Within DFT (r2SCAN), KAu4Sn2 (I-4c2) is found to have an unscreened intraband plasma energy of 4.67 eV, a smallest principal value of unscreened ħω_p of 4.18 eV, a lowest plasmon frequency of 9.97 eV, a −ε′/ε″ (633 nm) of 0.16, a solar-weighted absorptance of an optically thick sample of 42 % and a fraction of daylight transmitted by a 10-nm-thick film of 28 %.
Within DFT (r2SCAN), Sr₂FeGa₃ intermetallic (P6₃/mmc) is found to have an unscreened intraband plasma energy of 2.22 eV, a smallest principal value of unscreened ħω_p of 1.82 eV, a lowest plasmon frequency of 12.50 eV, a −ε′/ε″ (633 nm) of 0.47, a solar-weighted absorptance of an optically thick sample of 41 % and a fraction of daylight transmitted by a 10-nm-thick film of 34 %.
Within DFT (r2SCAN), Ti₂MnCu intermetallic (P4/mmm) is found to have an unscreened intraband plasma energy of 4.47 eV, a smallest principal value of unscreened ħω_p of 4.24 eV, a lowest plasmon frequency of 15.32 eV, a solar-weighted absorptance of an optically thick sample of 45 %, a fraction of daylight transmitted by a 10-nm-thick film of 19 % and a spectral extent of optical hyperbolicity of 0.00 eV.
Y8NSe4S3 (R-3m) was studied in DFT (r2SCAN), where its unscreened intraband plasma energy equals 2.85 eV, its smallest principal value of unscreened ħω_p equals 2.27 eV, its lowest plasmon frequency equals 17.19 eV, its −ε′/ε″ (633 nm) equals 0.66, its solar-weighted absorptance of an optically thick sample equals 46 % and its fraction of daylight transmitted by a 10-nm-thick film equals 58 %.